DFT results

Q: What does DFT (r2SCAN) give for amorphous (Ta2O5)0.504(TiO2)0.195(GeO2)0.18(HfO2)0.12 (remark: a learned potential made the glass)?
A: The static dielectric constant is 19.085.

Q: What does DFT (r2SCAN) give for NaGeSbO5 (space group C2/c) (T/K = 300)?
A: The lattice thermal conductivity κL of an individual 100 nm crystallite along the a axis is 2.9 W m⁻¹ K⁻¹, the b-axis lattice thermal conductivity of a single 100 nm grain is 2.2 W m⁻¹ K⁻¹ and the phonon thermal conductivity in the c direction inside one 100 nm grain is 3.2 W m⁻¹ K⁻¹.

Q: What does DFT (r2SCAN) give for LiAg2F4 (space group Fddd)?
A: The product of resistivity and electron mean free path along the least favourable axis is 588 ×10⁻¹⁶ Ω m² and the spin polarization of the current is -100 %.

Q: What does r2SCAN+SOC give for ZnSnBi2 (space group I-42d) (+1.5% uniaxial strain along [001])?
A: The V/N is 35.2 A^3/atom.

Task: estimate the r2SCAN+U+rVV10 result for WMo2O8 (space group C2/m).
Answer: DOS effective mass md* of the conduction band 5.3 m_e, 300 K effective density of conduction-band states NC 3.1e+20 per cm³, CB1–CB2 separation within the CBM spin channel 0.19 eV, hole effective mass mp* 1.1 m_e, mh* (DOS) 2.8 m_e and effective density of states for holes at T = 300 K 1.2e+20 per cm³

Q: What does DFT (r2SCAN) give for Ta4Ru2N (space group Fd-3m)?
A: The Ta 5d partial density of states at the Fermi level per eV per Ta atom is 0.26, the Ru 4d partial density of states at the Fermi level per eV per Ru atom is 0.32 and the N 2p partial density of states at the Fermi level per eV per N atom is 0.030.

Task: estimate the DFT (r2SCAN) result for VCo2Ni (space group R-3m).
Answer: percent change in lattice parameter a per 1% change in volume 0.31 and per cent change in c-axis length for a unit-cell volume change of 1 per cent 0.39

Task: estimate the DFT (r2SCAN) result for Ca5Ag2Bi (space group I4/mcm).
Answer: C11 58.0 GPa, C12 19.5 GPa, C13 25.5 GPa, C33 39.0 GPa, C44 21.5 GPa and C66 17.3 GPa

Task: estimate the r2SCAN + spin-orbit coupling result for Mn2Se3S (space group P-3m1).
Answer: μ₀H_a 3.5 T, κ (magnetic hardness) 1.74, BH_max limit 67 kJ/m³ and spin magnetization 0.58 T

Task: estimate the r2SCANh result for NaUTaO6 (space group Pnma).
Answer: calculated bandgap 3.05 eV

Task: estimate the DFT (r2SCAN) result for Ba2Mn3Bi2O2 (space group I4/mmm).
Answer: Bi quadrupolar coupling constant CQ (absolute value) 78.9 MHz, highest pure quadrupole resonance frequency of bismuth 13.1 MHz, EFG tensor eigenvalue Vzz for O 4.39 ×10²¹ V/m², EFG asymmetry parameter η at the O site 0.58, O quadrupolar coupling constant CQ (absolute value) 2.72 MHz and highest pure quadrupole resonance frequency of oxygen 0.770 MHz

Q: What does DFT (r2SCAN) give for Y4AsP3 (space group Cmmm)?
A: The unscreened plasma frequency is 1.55 eV, the √⟨v_F²⟩ is 5.39 ×10⁵ m/s, the ρ·λ is 115 ×10⁻¹⁶ Ω m², the lowest plasma frequency ωp is 1.48 eV, the largest intraband plasma frequency is 1.68 eV and the figure of merit ρλ along the optimal transport axis is 101 ×10⁻¹⁶ Ω m².